Computed values

Within TM, W2V3Nb (space group P3m1) is found to have a unit cell volume of 89.40 Å³, a number of atoms in the cell of 6 and a volume per atom of 14.90 Å³. Al4V3MnY2C2 (space group Fmmm) was studied in DFT (PBEsol) (remark: not the ground state), where its unit cell volume equals 723.2 Å³ and its number of formula units Z equals 4.